Simulation summary

HSEsol run on YScIr (Pnma), (001) surface, 4.3 Å film finished: electron work function = 2.78 eV
r²SCAN run on Mg₆Si₂N (111) surface (Fm-3m, no. 225), 14.6 Å thick film finished: electron work function = 3.94 eV
r²SCAN run on tetragonal Nb₅Ge₃ (100) surface, Nb-terminated, with Ge beneath finished: electron work function = 3.34 eV
r²SCAN run on CoPdP (100) surface (P4/nmm, no. 129), CoPdP-terminated, with CoPdP beneath finished: electron work function = 4.87 eV
HSE run on Ti5Ru3, (110) film, about 9 Å thick finished: electron work function = 4.41 eV
HSE12s run on BaMg₅Pt₂ (010) surface (Immm, no. 71), 4.1 Å thick film finished: electron work function = 3.06 eV
r²SCAN+rVV10 run on Hg4CdTeSe4 (I-4m2), (101) surface, ending in Te over Hg finished: electron work function = 5.38 eV
r²SCAN run on Co2HfGa (Fm-3m), (111) surface, ending in half a plane of Co over Hf finished: electron work function = 3.65 eV
r²SCAN+rVV10 run on Rh₃Cu₂Sb (10-12) surface (P-3m1, no. 164) finished: electron work function = 4.89 eV
r²SCAN run on TbCu₄Al₈ (110) surface (I4/mmm, no. 139), terminated by half a layer of Al, with TbCu₂ beneath finished: electron work function = 3.96 eV
GGA-PBEsol run on Ba4CuZn (P4/mmm), (101) surface, 11.5 Å film finished: electron work function = 2.46 eV
r²SCAN run on Na₁₁Li₅Ba₁₄N₆ (100) surface (F-43m, no. 216), N-terminated, with 4 Ba beneath finished: electron work function = 2.10 eV
r²SCAN run on Au₂InGa (10-1) surface (P2₁/m, no. 11), Au-terminated, with In beneath finished: electron work function = 4.24 eV
GGA-PBEsol run on MgZr2Sn (I4/mmm), (100) surface, 6.5 Å film finished: electron work function = 3.82 eV
r²SCAN run on Mg3Rh4Pb (R-3m), (01-18) surface finished: electron work function = 4.25 eV
r²SCAN run on TaMn₂Pt₉ (113) surface (P4/mmm, no. 123) finished: electron work function = 5.20 eV
r²SCAN run on TiIrPtAl (001) surface (I-4m2, no. 119), IrPt-terminated, with TiAl beneath finished: electron work function = 4.77 eV
r²SCAN run on Sc₄MgRh₅ (001) surface (P4/mmm, no. 123), Rh-terminated, with Sc beneath finished: electron work function = 3.97 eV
r²SCAN run on FeCo₅Al₄ (110) surface (P4/mmm, no. 123) finished: electron work function = 4.92 eV
r²SCAN run on ScRuNiZn (110) surface (F-43m, no. 216), 6.4 Å thick film finished: electron work function = 4.21 eV
HISS run on Ti₃C₂O (010) surface (C2/m, no. 12), 13.6 Å thick film finished: electron work function = 2.92 eV
LDA run on TiMoReS₆, Mo_S× (next to 2 Mo and 1 Ti) in a sheet, 27 atoms/cell (remark: doubtful) finished: electron work function = 5.16 eV
r²SCAN run on PtGaCrO₆ (001) surface (P4₂nm, no. 102), CrO₂-terminated, with PtO₂ beneath finished: electron work function = 6.10 eV
SOGGA run on RhPt2Ni2Al5 (P4/mmm), (110) surface, 6.2 Å film (remark: doubtful: the k-mesh, or the interpolation on it, may be too coarse) finished: electron work function = 4.85 eV